Simulation summary

Crystal	Symmetry	System	lab value	Theory	Remark	Result
CuPo2Rb2	Ibam, #72	(001) plane strained biaxially by +0.5%	-	DFT-PBEsol	-	DOS near E_F (about ±0.2 eV) 0.850 states/eV per atom; strain energy E_s 0.157 meV atom⁻¹; average in-plane normal stress (+ tensile, − compressive) 0.165 GPa
B8Cd12Ge17O58	P-4, #81	single point on the r2SCAN geometry	B8Cd12Ge17O58 (phase not stated): band gap 4.27 eV (powder)	G0W0 from PBE	-	calculated E_gap 4.2 eV
BaIn2Sn3	C2/m	-	-	DFT-r2SCAN	-	imaginary part of the interband dielectric function at 3 eV 13; imaginary part of the interband dielectric function at 5 eV 3.5
Al2MoO6	P21/c	-	-	r²SCAN+rVV10	-	volumetric mass density 4.22 g/cc; energy relative to the most stable decomposition products 17 meV atom⁻¹; E_coh per atom 6.18 eV/atom
Bi2O6Se	Ccce, #68	C_O, lattice site 16i, frac. coords [0.16, 0.18, 0.41]	-	DD-RSH-CAM	-	ε(2+/+) − E_v 2.36 eV; E_c − ε(2+/+) 1.97 eV; ε(+/0) − E_v 2.71 eV; E_c − ε(+/0) 1.62 eV
AgCo2S4	Fd-3m, #227	-	-	DFT-r2SCAN	-	Co–S nearest-neighbor distance 2.26 Å; Ag–S nearest-neighbor distance 2.41 Å
Co2GaMn4Si	P-4m2, #115	(001) plane strained biaxially by +2.4%	-	DFT-PBEsol	doubtful	a-axis length 4.045 Å; lattice constant c 5.490 Å; volumetric mass density 8.048 g/cc; mean nearest-neighbor separation 2.434 Å; minimum first-shell distance around Ga 2.463 Å; longest Ga bond length in the first coordination shell 2.466 Å
Ni3Si(111)/MoSe2(0001)	-	-	-	r²SCAN+rVV10	-	shortest distance across the interface 2.40 Å; interface dipole potential step ΔV 0.495 eV